Calculated properties

Calculations on Fr2NaCuF6 (Fm-3m) with DFT (r2SCAN) yield a computed Eg (direct) of 2.15 eV and a computed Eg^SOC of 1.66 eV.
Calculations on C15H14O2 (P-1) with hybrid DFT (HSE06) yield a computed Eg (direct) of 4.00 eV and a computed Eg^SOC of 3.89 eV.
Calculations on NaAg2GaF6 (P21/c) with DFT (r2SCAN) yield a computed Eg (direct) of 2.65 eV.
Calculations on Sr2Fe2(PO4)3F2 (P-1) with r2SCAN+U yield a computed Eg (direct) of 0.23 eV.
With hybrid DFT (HSE06), we obtain for Li4PtRhO6 (C2) a computed Eg (direct) of 1.65 eV.
With r2SCAN+rVV10, we obtain for C13H12ClNO (P21) a computed Eg (direct) of 2.24 eV.
With hybrid DFT (HSE06), we obtain for K2CaHgCl6 (R3) a computed Eg (direct) of 4.42 eV, a computed Eg^SOC of 4.17 eV and a computed direct band gap with SOC of 4.39 eV.
With hybrid DFT (HSE06), we obtain for Ba3Fe(BO3)3 (R-3) a computed Eg (direct) of 3.72 eV.